First-principles data

According to DFT (PBEsol), cubic InAt (Fm-3m) has a unit cell volume of 326.6 Å³ and a number of formula units Z of 4.
At the SG4 level, tetragonal Ru₄CuGa₅ (P4/mmm) shows a unit-cell volume (10 atoms) of 133.3 Å³ and a volume per atom of 13.33 Å³.
At the r2SCAN meta-GGA level, triclinic MgBeSnPbP₂As₂ (P1) shows a cell volume of 193.1 Å³ and a number of atoms in the cell of 8.
According to EAM (force field), cubic Ti₄FeCo₃ (Im-3m) has a cell volume V (Z = 2) of 226.2 Å³ and a volume per atom of 14.14 Å³.
According to MACE-MPA-0 (machine-learned potential), orthorhombic AuInSn (Pmn2₁) has a cell volume V of 152.4 Å³, a number of atoms in the cell of 6 and a volume per atom of 25.41 Å³.
According to MACE-MPA-0 (machine-learned potential), BaSi (Cmcm) has a volume of the unit cell of 252.9 Å³ and a number of formula units Z of 4.
According to DFT (PBEsol), Zr2CSn MAX phase (P63/mmc) has a unit cell volume (Z = 2) of 140.9 Å³.
According to r2SCAN meta-GGA, orthorhombic InGa₃PBi₃ (Pmm2) has a unit-cell volume of 240.5 Å³ and a number of atoms in the cell of 8.
At the r2SCAN meta-GGA level, hexagonal NbSiC₂ (P6₃mc) shows a volume of the unit cell of 98.56 Å³, a number of atoms in the cell of 8 and a volume per atom of 12.32 Å³.
At the HSE06 hybrid DFT level, orthorhombic Ba₂Si₅N₈ (Pmn2₁) shows a cell volume (Z = 2) of 376.5 Å³.
At the SevenNet-0 (machine-learned potential) level, rhombohedral LaScYSbO₆ (R3) shows a cell volume V (hexagonal axes) of 453.2 Å³ and a number of formula units Z of 3.
According to DFT (PBEsol), orthorhombic BiSeCl (Pnma) has a volume of the unit cell (12 atoms) of 376.1 Å³ and a volume per atom of 31.34 Å³.
According to r2SCAN meta-GGA, trigonal In₃N (P3m1) has a volume of the conventional unit cell (Z = 20) of 1690 Å³.
At the DFT (PBE) level, hexagonal TaAl (P-6m2) shows a volume of the conventional unit cell of 34.47 Å³, a number of atoms in the cell of 2 and a volume per atom of 17.24 Å³.
According to PET-OMAD-S (machine-learned potential), Heusler HfPd₂Ga has a volume of the conventional unit cell of 254.8 Å³ and a number of atoms in the cell of 16.
At the DFT (PBEsol) level, tetragonal CuRh₂Pt (I-4m2) shows a unit cell volume (8 atoms) of 107.2 Å³ and a volume per atom of 13.40 Å³.
At the r²SCAN+rVV10 level, rhombohedral In₇Te₁₀ (R32) shows a volume of the conventional unit cell (hexagonal axes) of 3705 Å³, a number of atoms in the cell of 102 and a volume per atom of 36.32 Å³.
According to r²SCAN+U, Na5Co7F24 (P-1) has a volume of the conventional unit cell of 441.7 Å³ and a number of atoms in the cell of 36.
According to r²SCAN+rVV10, monoclinic SrGeSe₃ (P2₁/c) has a cell volume of 538.6 Å³, a number of formula units Z of 4 and a volume per atom of 26.93 Å³.
According to r2SCAN meta-GGA, Sc2NS (Fd-3m) has a volume of the conventional unit cell (Z = 16) of 917.8 Å³ and a volume per atom of 14.34 Å³.
According to DFT (PBEsol), Mg3CrN4 (C2/m) has a unit cell volume (32 atoms) of 369.3 Å³ and a volume per atom of 11.54 Å³.
At the DFT-LDA level, rhombohedral Al₂AsP (R3m) shows a cell volume V (hexagonal axes) of 255.4 Å³ and a number of formula units Z of 3.
At the PET-OMat-S (machine-learned potential) level, tetragonal Ti₈Re (I4/mmm) shows a cell volume V (Z = 2) of 304.4 Å³.
According to SevenNet-l3i5 (machine-learned potential), monoclinic GdInGa₂O₆ (Cm) has a unit cell volume (Z = 2) of 260.0 Å³ and a volume per atom of 13.00 Å³.
According to PET-OMat-S (machine-learned potential), RuCoSi2 (P21) has a conventional cell volume (8 atoms) of 97.06 Å³.
According to DFT (PBEsol), cubic YPtAs (F-43m) has a unit-cell volume of 254.4 Å³ and a number of formula units Z of 4.
According to r2SCAN meta-GGA, tetragonal Ta₈Nb₂VMo (I4/mmm) has a conventional cell volume of 419.8 Å³ and a number of formula units Z of 2.
At the r²SCAN+rVV10 level, Sc2TaVO8 (I-4) shows a volume of the conventional unit cell of 254.1 Å³ and a number of atoms in the cell of 24.
At the PET-OMAD-S (machine-learned potential) level, rhombohedral ordered CGe₀.₄Si₀.₆ (R3m) shows a unit cell volume (hexagonal axes, 30 atoms) of 331.2 Å³.
At the CHGNet 0.3.0 (machine-learned potential) level, monoclinic Cd₂Mn₃O₈ (C2/m) shows a cell volume V of 310.5 Å³ and a number of formula units Z of 2.
According to WC, wurtzite ZnO (P63mc) has a unit cell volume of 47.57 Å³, a number of formula units Z of 2 and a volume per atom of 11.89 Å³.
According to DFT (PBEsol), tetragonal AlZr₂NbO₈ (I-4) has a cell volume V (Z = 2) of 252.8 Å³.